When Ag3Mn3TiS8 (R-3m) is calculated with HSE06, the calculated band gap Eg is 0.00 eV.
When Zn5S2SeTe2 (No. 160) is calculated with PBEsol (remark: without LO-TO splitting), the maximum zone-center phonon frequency (no LO-TO splitting) is 324 cm-1.
We ran r²SCAN+SOC on the HfCu2In(110) surface (No. 225) (8.9 Å thick) and found that its calculated band gap Eg is 0.00 eV.
When CrMnCuAu (No. 119) is calculated with r2SCAN, the Im ε_inter at ħω = 3 eV is 19 and the Im ε_inter at ħω = 5 eV is 6.4.
When Ag2PdF4 (No. 14) is calculated with r2SCAN, the Pugh's ratio B/G is 5.53, the P-wave velocity VP is 3.29 km s⁻¹, the transverse acoustic velocity is 1.26 km s⁻¹, the average elastic wave velocity vm is 1.42 km s⁻¹, the Debye characteristic temperature is 175 K and the minimum lattice thermal conductivity is 0.55 W/(m·K).
When Mg16MnAl12 (No. 160) is calculated with r2SCAN, the calculated band gap Eg is 0.00 eV.
When Au2BrI (No. 101) is calculated with MS2 (remark: doubtful: it includes the strain energy of another functional's geometry), the ΔHf is -0.05 eV per atom.
We ran r2SCAN on the B2 MnZn(110) surface (terminated by MnZn over MnZn) and found that its surface relaxation Δz of the outer Mn atoms (relative to the slab center, outward positive) is -0.03 Å and its surface relaxation Δz of the outer Zn atoms (relative to the slab center, outward positive) is 0.16 Å.
When Zr6InAl (No. 200) is calculated with r2SCAN, the Re εr at 633 nm wavelength is -6.9 and the imaginary dielectric function ε2(633 nm) is 23.
We ran r²SCAN + spin-orbit coupling on electrons in CaYCuSeS2 (No. 63) and found that its 900 K Seebeck coefficient when doped to 1e+18 carriers per cubic centimeter is -631 μV K⁻¹, its 900 K Seebeck coefficient when doped to 1e+19 carriers per cubic centimeter is -434 μV K⁻¹, its 900 K Seebeck coefficient when doped to 1e+20 carriers per cubic centimeter is -240 μV K⁻¹ and its 900 K Seebeck coefficient when doped to 1e+21 carriers per cubic centimeter is -82 μV K⁻¹.
We ran LDA on HgSbO2F (P21/m) and found that its electron effective mass m* is 1.11 mₑ.
When CaBiO3 (No. 146) (T = 600 K) is calculated with r2SCAN, the median free path of the heat carriers is 22 nm, the median group velocity vg of the heat carriers is 2.4 km s⁻¹ and the median relaxation time τ of the heat carriers is 7.5 ps.
When LaMg2Zn2Ga2 (No. 166) is calculated with r2SCAN, the stiffness coefficient c11 is 146 GPa, the stiffness coefficient c12 is 30.7 GPa, the stiffness coefficient c13 is 29.9 GPa, the stiffness coefficient c33 is 98.3 GPa, the stiffness coefficient c44 is 49.4 GPa and the stiffness coefficient c14 is 9.5 GPa.
We ran r²SCAN+rVV10 on hexagonal C (0001) on hexagonal PbI2 (0001) [4H polytype] and found that its minimum atom–atom distance between film and substrate is 3.68 Å and its dipole potential step across the interface is -0.11 eV.
We ran r2SCAN on yttrium vanadate (No. 141) and found that its minimum V–O interatomic distance is 1.71 Å and its minimum Y–O interatomic distance is 2.30 Å.
We ran r2SCAN on wurtzite indium monoantimonide (No. 186) (uniaxial strain ∥ [0001]: +1.5%, transverse dimensions constant) and found that its frequency of the lowest Γ-point optical mode (negative values denote imaginary frequencies) is 33.39 cm-1.
We ran r²SCAN shifted to the HSE06 gap on RbTaN2 (No. 122) and found that its refractive index for 589 nm light polarised normal to the c axis is 2.38 and its real part of the refractive index for E ∥ c at 589 nm is 2.39.
When a native K interstitial (K_i) in K2HfH6 (No. 189) is calculated with HSE06, the (0/+1) CTL above the VBM is 3.97 eV and the (0/+1) CTL below the CBM is 0.91 eV.
When PdPt10In6 (No. 12) is calculated with r2SCAN, the calculated band gap Eg is 0.00 eV.
We ran DD-RSH-CAM on antisite Zn on the Te sublattice (Zn_Te) in Mg3ZnTe4 (No. 215) (remark: further charges may be stable) and found that its (+1/+2) CTL above the VBM is 1.79 eV, its (+1/+2) CTL below the CBM is 1.68 eV, its (0/+1) CTL above the VBM is 1.91 eV, its (0/+1) CTL below the CBM is 1.56 eV, its (-1/0) CTL above the VBM is 2.72 eV and its (-1/0) CTL below the CBM is 0.75 eV.
We ran rVV10 on Hf2TiSe6 (No. 148) and found that its cell volume per atom is 24.7 Å³ per atom.
We ran r²SCAN+rVV10 on K4Ce3HfS8 (No. 166) and found that its minimum Hf–S interatomic distance is 2.62 Å, its minimum Ce–S interatomic distance is 2.85 Å and its minimum K–S interatomic distance is 3.12 Å.
We ran r2SCAN on K3In(AsO4)2 (No. 12) and found that its calculated minimum direct energy gap is 3.78 eV.
We ran r2SCAN on TiPt4Zn3 (No. 51) and found that its Im ε_inter at ħω = 0.5 eV is 33, its Im ε_inter at ħω = 0.75 eV is 40, its Im ε_inter at ħω = 1 eV is 44, its Im ε_inter at ħω = 1.25 eV is 46, its Im ε_inter at ħω = 1.5 eV is 31 and its Im ε_inter at ħω = 2 eV is 21.